Compound; Symmetry; Case; experimental value; Functional; Remark; Result
MgTi2Ta; No. 65; with the lattice vectors of MgSc2Ta; -; HSE12s; doubtful: it relaxed to a cell whose proportions differ from the given one's by over 8%; calculated band-gap energy 0.00 eV
BaS2; C2/c; S vacancy, in the growth that favours it most; -; r²SCAN+rVV10 with HSE06 band edges; -; "E_f(q = 0, EF = E_VBM) 0.94 eV; E_f(q = -1, EF = E_VBM) 3.08 eV; E_f(q = -2, EF = E_VBM) 5.08 eV; E_f(q = -3, EF = E_VBM) 7.14 eV; E_f(q = -4, EF = E_VBM) 8.70 eV"
Nb2H; C222; -; -; vdW-DF-cx; without LO-TO splitting; highest optical phonon frequency at Γ 1435 1/cm
L21 ScCo2Ge; -; -; -; DFT-r2SCAN; -; "density ρ 7.43 g/cm³; energy of cohesion 4.73 eV atom⁻¹; density of states at the Fermi energy 0.23 per eV per atom"
Sn4Ge2STe5; No. 156; -; -; DFT-r2SCAN; -; "lattice parameter a 4.319 Å; unit-cell parameter c 22.22 Å; density ρ 5.970 g/cm³; average distance from each atom to its closest neighbor 2.923 Å"
CaCuGa4; Cmcm; -; -; DFT-r2SCAN; -; incompressibility 69 GPa
NbB4; No. 194; -; -; DFT-HSE06; -; N(E) within ~0.2 eV of EF 0.194 states/eV per atom
HfGaAl; P4/nmm; -; -; MACE-MPA-0 (machine-learned potential); -; softest optical mode frequency at q = 0 (negative if unstable) 57.65 1/cm
La3MoO7; No. 31; -; -; r²SCAN+U; -; "fully spin-polarised energy range at the top of the valence band 1.56 eV; CBM offset between the two spin channels 0.43 eV"
La3S4 on Cd2SeTe(001); -; -; -; DFT-r2SCAN; -; interface energy -0.18 J/m²
ML MoSi2N4 in contact with NiAl (110); -; -; -; r²SCAN+rVV10; -; "unrelaxed work of adhesion 0.327 J/m²; sheet-to-surface distance 3.606 Å; WF of the contact 4.900 eV; ΔE_vac on adding the sheet -0.389 eV"
Zr2TaRu3; No. 65; -; -; DFT-r2SCAN; -; "Drude plasma frequency 4.77 eV; vF,rms 5.31 ×10⁵ m/s; resistivity–mean free path product (ρλ) 12.6 ×10⁻¹⁶ Ω m²; min. plasma freq. 4.27 eV; ωp,max 5.03 eV; resistivity scaling figure of merit ρλ for the best axis 11.3 ×10⁻¹⁶ Ω m²"
Zr2MoPt; No. 123; -; -; DFT-r2SCAN; -; "interband contribution to ε2 at 3 eV 17; interband contribution to ε2 at 5 eV 12"
TiGeO4; No. 14; germanium self-interstitial (Ge_i); -; r²SCAN with HSE06 band edges; further charges may be stable; PL FWHM (300 K, hole capture, initial charge +3) 0.61 eV
Cu2SnS3 (dicopper tin trisulfide); No. 36; -; -; DFT-r2SCAN; -; "R at λ = 450 nm 25 %; R at λ = 550 nm 30 %; R at λ = 633 nm 33 %; R at λ = 650 nm 32 %"
C14H13IN2PdS; No. 2; -; -; DFT-HSE06; -; calculated band-gap energy 2.28 eV
B4C; Cm; -; B4C (R-3m): formation enthalpy -71.1 kJ/mol (298.15 K); r²SCAN0; -; formation energy per atom -0.14 eV atom⁻¹
TaNb2Tc3; No. 123; -; -; DFT-r2SCAN; -; "interband contribution to ε2 at 3 eV 29; interband contribution to ε2 at 5 eV 20"
Li4Mo5O17; No. 2; -; -; DFT-r2SCAN; -; "ΔE_hull 2 meV atom⁻¹; energy of cohesion 5.39 eV atom⁻¹; density ρ 4.16 g/cm³"
BaAg4Cu3F12; Im-3; -; -; r²SCAN+U; -; magnetic polarization J 0.12 T
Hf4C2BiSe; P-6m2; -; -; DFT-r2SCAN; -; "main component Vzz of the EFG tensor at Se 8.87 ×10²¹ V/m²; (Vxx − Vyy)/Vzz at the Se site 0.00"
Au3Ge2; No. 63; -; -; DFT-r2SCAN; -; "absorption cross section per unit volume of a small sphere in water from 400 to 700 nm 12 μm²/μm³; absorption cross section per unit volume of a small sphere in water from 700 to 1350 nm 2.5 μm²/μm³"
In4AlPAs4; No. 44; -; -; PET-OMat-S (machine-learned potential); -; "GH 28.68 GPa; E_VRH 73.05 GPa; isotropic Poisson ratio (VRH) 0.274; empirical Vickers hardness estimate 4.330 GPa; longitudinal wave velocity of the polycrystalline aggregate 4.329 km/s; S-wave velocity of the polycrystalline material 2.416 km/s"
CaTa4VO12; P1; -; -; r²SCAN+U; -; "maximum local moment m_max 2.19 μB; magnetic polarization J 0.00 T; energetic preference for ferromagnetism over the lowest-lying alternative ordering -2 meV per magnetic atom"
YMgGa; No. 189; -; -; r²SCAN+SOC; The undoped crystal's own electrons and holes change the coefficient by 10 μV/K or more up to 10²⁰ per cm³ at 300 K, up to 10²¹ at 600 K and up to 10²¹ at 900 K, and the second set's often at heavier doping and lower temperature too. Those values, of which some even have their sign reversed, hang on the overlap, and on giving electrons and holes the same relaxation time. r2SCAN can close a real gap. HSE06 gives these bands no gap; "undoped Seebeck coefficient at 300 K -16 uV/K; undoped Seebeck coefficient at 600 K -30 uV/K; undoped Seebeck coefficient at 900 K -29 uV/K"
Hg2SnSiP4; I-4; -; -; DFT-HSE06; -; calculated band-gap energy 1.17 eV
Ti2InC MAX phase; -; -; -; r²SCAN+SOC; The undoped crystal's own electrons and holes change the coefficient by 10 μV/K or more up to 10²¹ per cm³ at 300 K, up to 10²¹ at 600 K and up to 10²¹ at 900 K, and the second set's often at heavier doping and lower temperature too. Those values hang on the overlap, and on giving electrons and holes the same relaxation time. r2SCAN can close a real gap. HSE06 gives these bands no gap; "undoped Seebeck coefficient at 300 K 7 uV/K; undoped Seebeck coefficient at 600 K 13 uV/K; undoped Seebeck coefficient at 900 K 19 uV/K"
C13H9ClOS; No. 4; -; -; r²SCAN+rVV10; -; "second-order elastic constant C44 11.6 GPa; second-order elastic constant C55 4.4 GPa; second-order elastic constant C66 4.0 GPa; second-order elastic constant C15 1.4 GPa; second-order elastic constant C25 1.4 GPa; second-order elastic constant C35 0.7 GPa"
MgTaIr2; No. 123; -; -; vdW-DF; -; average volume per atom 16.5 Å3/atom
LaPdCuZn; No. 160; -; -; DFT-r2SCAN; -; average volume per atom 20.0 Å3/atom
Ba2LaTaO6; P21/c; Mg on La's site; -; r²SCAN with HSE06 band edges; -; "N_unpaired (q = +2) 1; N_unpaired (q = +1) 0.00; N_unpaired (q = 0) 1; N_unpaired (q = -1) 0.00"
Na3TiCl6 (sodium hexachlorotitanate(III)); No. 14; -; -; r²SCAN+U; -; "ΔE_hull 2 meV atom⁻¹; density ρ 2.38 g/cm³"